Computed values

RbKNa (P4/nmm) | vdW-DF3-opt2 | total magnetic moment: 0.00 μB per formula unit
AuCo2Sn2 (Pmma) | PBEsol (remark: another spin order may be lower) | total magnetic moment: 0.51 μB per formula unit
SrCaHfRuO$_6$ (I-4) | PBEsol (remark: another spin order may be lower) | total magnetic moment: 2.0 μB per formula unit
KCa$_7$InSn$_6$Te$_7$O$_{42}$ (P3) | r2SCAN+rVV10 | total magnetic moment: 0.00 μB per formula unit
NaPb2BiO6 (R3) | r²SCAN | total magnetic moment: 0.00 μB per formula unit
Al$_4$As$_2$S$_3$ (Pca2$_1$) | r²SCAN | total magnetic moment: 0.00 μB per formula unit
MnCo$_3$Al$_2$ (P4/mmm) | SCAN (remark: other calculations of this phase find no net moment) | total magnetic moment: 4.55 μB per formula unit
SrNpTiO6 (P-31c, #163) | r²SCAN | total magnetic moment: 1.00 μB per formula unit
Pb2PoTe (I41/amd) | r2SCAN+rVV10 | total magnetic moment: 0.00 μB per formula unit
CaMgP$_8$ (P-1) | r2SCAN+rVV10 | total magnetic moment: 0.00 μB per formula unit
Ca$_3$Fe$_2$Zr$_2$SiO$_{12}$ (I4$_1$/acd) | r2SCAN+U | total magnetic moment: 0.00 μB per formula unit
(H$_3$O)PbI$_3$ (R3) | r²SCAN | total magnetic moment: 0.00 μB per formula unit
CsRb$_4$AgBi$_2$ (R-3m) | r2SCAN+rVV10 | total magnetic moment: 0.00 μB per formula unit
LaNiAl (P-62m) | r²SCAN | total magnetic moment: 0.00 μB per formula unit
Ca$_2$Ni$_7$Rh$_3$ (P6/mmm) | r²SCAN (remark: the magnetic order is undecided) | total magnetic moment: 0.00 μB per formula unit
H$_2$InCrO$_4$ (Pm) | r²SCAN (remark: another spin order may be lower) | total magnetic moment: 3.00 μB per formula unit
SnP2S6 (R3) | HSE06+D3 | total magnetic moment: 0.00 μB per formula unit
ScInF6 (Imma) | r²SCAN | total magnetic moment: 0.00 μB per formula unit
FeAu (P4/mmm) | r²SCAN | total magnetic moment: 3.09 μB per formula unit
Li4Ti11B6O12 (P321) | r²SCAN (remark: the magnetic order is undecided) | total magnetic moment: 0.19 μB per formula unit
CePtSi$_2$ (Cmcm) | PBE | total magnetic moment: 0.00 μB per formula unit
Mn$_2$(NH$_3$)(NH$_2$)N (P-1) | r2SCAN+rVV10 | total magnetic moment: 0.00 μB per formula unit
roubaultite (Cu$_2$U$_3$O$_8$(CO$_3$)$_2$(OH)$_2$·4H$_2$O) | r2SCAN+rVV10 | total magnetic moment: 2.00 μB per formula unit
RbMgHF$_2$ (P4/mmm) | r2SCAN+rVV10 | total magnetic moment: 0.00 μB per formula unit